| Compound | Space group | Theory | Remark | Result |
|---|---|---|---|---|
| MnPdTe4 | C2/m | PBEsol | other calculations of this phase find no net moment | magnetic moment per formula unit 2.53 μB |
| Li$_2$Ni$_5$O$_7$ | C2/m | r²SCAN | - | net magnetisation per formula unit 0.00 μ_B |
| Co$_3$Pd | P$\bar{6}$m2 | r²SCAN | - | magnetic moment 5.72 μB/formula unit |
| S$_{15}$TeZn$_{16}$ | I$\bar{4}$3m | r²SCAN | - | net magnetic moment 0.00 μB/formula unit |
| hexavanadium tridecaoxide | C2/m | RPBE | it relaxed far from the starting structure | magnetic moment per formula unit 4.00 μB |
| Ga$_2$InN$_3$ | Cmc2$_1$ | HSE06 | - | magnetic moment 0.00 μB per formula unit |
| arsenic trioxide | Pc | r²SCAN+D4 | - | total magnetic moment 0.00 μB per formula unit |
| L12 Ni3Co | Pm-3m | LDA | - | magnetic moment per formula unit 3.48 μB |
| rock-salt NaF | Fm-3m | r²SCAN+rVV10 | - | total spin moment 0.00 μB/formula unit |
| Ta2Pt9Ni | P4/mmm | HISS | other calculations of this phase find no net moment | magnetic moment per formula unit 1.55 μB |
| ScGeSe3 | R-3 | r²SCAN | - | magnetic moment 0.00 μB/formula unit |
| GdBCO (GdBCO) | - | r²SCAN | - | total magnetic moment per formula unit 0.00 μB |
| Al$_2$Au$_3$Ti$_4$ | C2/m | r²SCAN | - | total magnetic moment per formula unit 0.00 μB |
| Bi$_3$Fe$_2$GaO$_9$ | Cc | r²SCAN+U | - | total spin moment 0.00 μB per formula unit |
| CIY$_2$ | P6$_3$/mmc | r²SCAN | - | total magnetic moment 0.00 μB/formula unit |
| In$_{16}$Ti$_{47}$W | Cm | r²SCAN | - | total spin moment per formula unit 2.06 μB |
| In8Ga6AlMoF32 | P1 | r²SCAN | the magnetic order is undecided | total spin moment 3.00 μB/formula unit |
| N$_8$Ta$_2$Ti$_5$ | R$\bar{3}$m | r²SCAN | - | total spin moment 0.00 μB per formula unit |
| GaIrMn$_4$ | P2$_1$/m | r²SCAN | - | total magnetic moment 0.00 μB per formula unit |
| Ba$_6$GePPt | C2 | r²SCAN | the magnetic order is undecided | magnetic moment 0.88 μB/formula unit |
| In$_2$Ti$_3$ | R$\bar{3}$m | PBEsol+SOC | other calculations of this phase find no net moment | total spin moment per formula unit 1.46 μB |
| Mg$_2$O$_3$V | Immm | r²SCAN | - | magnetic moment per formula unit 0.00 μB |
| MgRb$_2$SnTe$_4$ | I$\bar{4}$2m | r²SCAN+rVV10 | - | magnetic moment per formula unit 0.00 μB |
| GaPd$_2$ | Pnma | r²SCAN | - | magnetic moment per formula unit 0.00 μB |
| Zr3O2 | R-3c | r²SCAN | - | total magnetic moment per formula unit 0.00 μB |
| Fe8Sb | R-3 | r²SCAN | - | magnetic moment per formula unit 20.86 μB |
| NaSr2RuO6 | P21/c | r²SCAN | - | magnetic moment 1.0 μB/formula unit |
| BiCsTe$_2$ | P$\bar{3}$m1 | r²SCAN+rVV10 | - | total spin moment 0.00 μB/formula unit |
| Bi$_2$Cu$_2$Ga | I4/mmm | r²SCAN | - | net magnetisation per formula unit 0.00 μ_B |
| Cr$_2$Nb$_2$O$_9$Zn$_2$ | P1 | r²SCAN | another spin order may be lower | total spin moment 8.00 μB/formula unit |
| Bi$_2$Ta | C2/m | r²SCAN | - | magnetic moment per formula unit 0.00 μB |
| GeSe$_2$Y$_3$ | Immm | r²SCAN | - | magnetic moment 0.00 μB/formula unit |